Calculated properties

When NbRh3Ga2 (P4/mmm) is calculated with r2SCAN meta-GGA, the mean Nb Bader volume is 13.8 Å3, the mean Rh Bader volume is 16.7 Å3 and the mean Ga Bader volume is 10.7 Å3.

When a random alloy of AgGa0.1In0.9O2 (R-3m) is calculated with HSE06 hybrid DFT, the computed energy band gap is 1.6 eV.

We ran r2SCAN meta-GGA on Sr2Rh5B4 (Fmmm) and found that its density is 7.76 g/cc, its energy relative to competing phases is 1 meV atom⁻¹, its E_coh per atom is 5.69 eV per atom and its electronic density of states at the Fermi level N(E_F) is 0.41 per eV per atom.

When NaIn(BF4)2 (P-3) is calculated with r2SCAN meta-GGA, the per-atom electron population of the occupied In(5s) states is 1.9, the band center ε_5s − E_VBM of occupied In states is -0.54 eV, the per-atom electron population of the occupied In(5p) states is 0.3, the band center ε_5p − E_VBM of occupied In states is -4.19 eV, the per-atom electron population of the occupied B(2p) states is 0.8 and the band center ε_2p − E_VBM of occupied B states is -6.47 eV.

We ran r2SCAN meta-GGA on Fe4Pd5Au (P4/mmm) and found that its G-modulus is 60.2 GPa, its Young's modulus is 162 GPa, its Poisson's ratio σ is 0.35, its density is 11.1 g/cc, its B is 174 GPa and its A_U is 0.84.

When Ru3Ir5 (Pmm2) is calculated with r2SCAN meta-GGA, the unscreened free-carrier plasma energy ħω_p is 6.96 eV, the lowest bare plasma energy over all polarisations is 5.92 eV, the LSPR quality factor −ε′/ε″ (λ = 633 nm) is 0.07, the absorptance averaged over the solar spectrum in the opaque limit is 27 %, the visible light transmittance of a 10 nm film is 9 % and the hyperbolic spectral bandwidth Δ(ħω) is 0.00 eV.

When Cd2MgZn3S6 (P1) is calculated with rev-vdW-DF2, the computed smallest direct gap is 1.748 eV.

We ran r2SCAN+rVV10 on C₁₅H₅BBr₂Cl₄F₂N₂O (P1̄, #2) and found that its average Cl Bader charge is -0.15 e and its average F Bader charge is -0.86 e.